Computed values

Calculations on NaPbRhF6 [P42nm] with r2SCAN yield a minimum rhodium–fluorine bond distance d_min of 1.99 Å, a minimum sodium–fluorine bond distance d_min of 2.31 Å and a minimum lead–fluorine bond distance d_min of 2.39 Å.
With HSE06, we obtain for the sodium–vacancy complex (Na_Zn–V_Zn) in wurtzite zinc oxide [P63mc] (remark: the host may rearrange around Na_Zn–v_Zn(0)) a magnetic moment (q = 0) of 1 μB.
With r2SCAN+D3(BJ), we obtain for Sn3SSe3Te2 [P3m1] (on the lattice of Pt3SSe3Te2) a near-Fermi-level density of states (DOS, window half-width ≈ 0.2 eV) of 0.250 states/eV per atom.
Calculations on Cs4Au2BiP [Amm2] with HSE06 yield a formation energy per atom of -0.48 eV atom⁻¹.